RbPoO2(OH) in P-1, #2
functional: r²SCAN
electric field gradient (EFG) Vzz at rubidium nuclei: 3.59 ×10²¹ V/m²
Rb quadrupolar asymmetry parameter ηQ: 0.39
unsigned quadrupole coupling constant (QCC) of Rb: 11.6 MHz
highest-frequency Rb NQR line: 5.94 MHz
electric field gradient (EFG) Vzz at polonium nuclei: -80.3 ×10²¹ V/m²
Po quadrupolar asymmetry parameter ηQ: 0.64